DFT results

A sulfur-site vacancy (V(S)) in Ba6Te3SeS2 [C2/m] was studied in r2SCAN+rVV10 with HSE06 band edges (remark: further charges may be stable), where its free-to-bound emission linewidth at 300 K (electron capture in charge state +2) equals 0.34 eV.
a (0001)-oriented Mg3YZn3 surface [P63/m] (9.1 Å film) was studied in HSE (remark: doubtful), where its mean density of states in a window of roughly ±0.2 eV centred on EF equals 0.538 states/eV per atom.